Calculated properties

We ran DFT (r2SCAN) on Ba2SrWO6 [No. 12] and found that its energy above hull is 0.0 meV/atom, its cohesive energy is 6.08 eV/atom, its density is 6.73 g/cm³ and its formation energy with spin-orbit coupling is -2.990 eV/atom.
We ran DFT (r2SCAN) on K2CaCeF8 [No. 119] and found that its energy above hull is 28 meV/atom, its cohesive energy is 5.00 eV/atom and its density is 3.66 g/cm³.
We ran r2SCAN+U on K2SrCu(NO2)6 [No. 69] and found that its energy above hull is 139 meV/atom and its density is 2.84 g/cm³.
When AlTiTaO6 [P-31c] is calculated with DFT (r2SCAN), the energy above hull is 52 meV/atom, the cohesive energy is 6.89 eV/atom, the density is 6.46 g/cm³ and the formation energy with spin-orbit coupling is -3.194 eV/atom.
We ran DFT (r2SCAN) on BaY2O4 [No. 62] and found that its energy above hull is 0.0 meV/atom, its cohesive energy is 6.68 eV/atom and its density is 5.77 g/cm³.
We ran r2SCAN+rVV10 on C2H12Cl2N8O10Sr [No. 2] and found that its energy above hull is 604 meV/atom, its cohesive energy is 3.73 eV/atom and its density is 2.17 g/cm³.
We ran DFT (r2SCAN) on SrGa2O4 [Ama2] and found that its energy above hull is 28 meV/atom, its cohesive energy is 5.12 eV/atom and its density is 4.71 g/cm³.
We ran r2SCAN+rVV10 on PbCe2Cl2 [P-3m1] and found that its energy above hull is 22 meV/atom, its cohesive energy is 4.66 eV/atom, its density is 6.18 g/cm³ and its formation energy with spin-orbit coupling is -1.794 eV/atom.
When Ho3PON4 [No. 140] is calculated with DFT (r2SCAN) (remark: 4f levels left out), the energy above hull is 0.0 meV/atom and the density is 9.49 g/cm³.
We ran r2SCAN+rVV10 on K2CuGa3Se6 [No. 15] and found that its energy above hull is 0.0 meV/atom, its cohesive energy is 3.55 eV/atom and its density is 4.43 g/cm³.
We ran r2SCAN+rVV10 on K2AgP [No. 63] and found that its energy above hull is 0.0 meV/atom, its cohesive energy is 2.58 eV/atom and its density is 3.29 g/cm³.
We ran DFT (r2SCAN) on KScS2 [No. 194] and found that its energy above hull is 0.0 meV/atom, its cohesive energy is 4.73 eV/atom and its density is 2.67 g/cm³.
We ran r2SCAN+rVV10 on HfSe4Br2Cl4 [P-1] and found that its energy above hull is 9 meV/atom, its cohesive energy is 3.35 eV/atom, its density is 4.12 g/cm³ and its formation energy with spin-orbit coupling is -1.011 eV/atom.
When C14H18N2Ni2O14 [No. 2] is calculated with r2SCAN+U+rVV10, the energy above hull is 135 meV/atom and the density is 2.07 g/cm³.
When β-Si3N4 is calculated with DFT (r2SCAN), the energy above hull is 0.0 meV/atom, the cohesive energy is 6.02 eV/atom and the density is 3.20 g/cm³. Measurements on it find a density of 3190 kg/m³ (β, theoretical pore-free density). Measurements on Si3N4 (hexagonal) find a cohesive energy of 5.93 eV per atom (atomization energy from thermochemical data at 298 K).
When C12H14AgF6N6Sb [No. 15] is calculated with r2SCAN+rVV10, the energy above hull is 241 meV/atom, the cohesive energy is 4.61 eV/atom, the density is 2.52 g/cm³ and the formation energy with spin-orbit coupling is -0.480 eV/atom.
We ran DFT (r2SCAN) on Rb2BaCdF6 [P21/c] and found that its energy above hull is 55 meV/atom, its cohesive energy is 4.12 eV/atom and its density is 4.46 g/cm³.
We ran r2SCAN+rVV10 on ScInO2Cl2 [No. 25] and found that its energy above hull is 52 meV/atom, its cohesive energy is 5.02 eV/atom and its density is 3.85 g/cm³.
When Sr2BrCl3 [Amm2] is calculated with r2SCAN+rVV10, the energy above hull is 94 meV/atom, the cohesive energy is 4.28 eV/atom and the density is 2.92 g/cm³.
We ran DFT (r2SCAN) on CsTlCdF6 [No. 74] and found that its energy above hull is 44 meV/atom, its cohesive energy is 3.41 eV/atom, its density is 5.09 g/cm³ and its formation energy with spin-orbit coupling is -2.378 eV/atom.
We ran DFT (r2SCAN) on YAgCr2O8 [No. 119] and found that its energy above hull is 1 meV/atom, its cohesive energy is 5.16 eV/atom and its density is 4.44 g/cm³.
When Zn3(AsO4)2 [No. 15] is calculated with DFT (r2SCAN), the energy above hull is 0.0 meV/atom, the cohesive energy is 4.05 eV/atom and the density is 4.52 g/cm³. In the lab, Zn3(AsO4)2 (phase not stated) shows a density of 4.913 g/cm³ (288 K).
When C8H24Ge4MnN2S10 [No. 82] is calculated with r2SCAN+rVV10, the energy above hull is 52 meV/atom, the cohesive energy is 3.91 eV/atom and the density is 2.15 g/cm³.
When Fr3(NH3)4F3 [I-43d] is calculated with DFT (r2SCAN), the energy above hull is 0.0 meV/atom, the density is 4.64 g/cm³ and the formation energy with spin-orbit coupling is -1.018 eV/atom.
When CsHg2AlS4 [No. 23] is calculated with r2SCAN+rVV10, the energy above hull is 33 meV/atom, the cohesive energy is 3.16 eV/atom, the density is 5.13 g/cm³ and the formation energy with spin-orbit coupling is -0.874 eV/atom.
We ran r2SCAN+U on Fe4O2(O3)(AsO4)3(O2)2 [No. 35] and found that its energy above hull is 107 meV/atom and its density is 2.50 g/cm³.
We ran r2SCAN+rVV10 on C12H8Cl6O2 [P-1] and found that its energy above hull is 270 meV/atom, its cohesive energy is 4.66 eV/atom and its density is 1.85 g/cm³.
We ran r2SCAN+U on Rb2CoPdO4 [No. 38] and found that its energy above hull is 77 meV/atom and its density is 4.06 g/cm³.
We ran r2SCAN+rVV10 on Rb2Ce2VSe6 [No. 12] and found that its energy above hull is 89 meV/atom, its cohesive energy is 4.48 eV/atom and its density is 4.71 g/cm³.
When Ba3Ti3O8 [No. 2] is calculated with r2SCAN+U, the energy above hull is 23 meV/atom and the density is 5.72 g/cm³.
We ran r2SCAN+rVV10 on Rb3Au2TlBi2 [No. 6] and found that its energy above hull is 34 meV/atom, its cohesive energy is 2.56 eV/atom, its density is 7.38 g/cm³ and its formation energy with spin-orbit coupling is -0.337 eV/atom.
When Sr2SiSe2S2 [No. 11] is calculated with r2SCAN+rVV10, the energy above hull is 0.0 meV/atom, the cohesive energy is 4.64 eV/atom and the density is 3.95 g/cm³.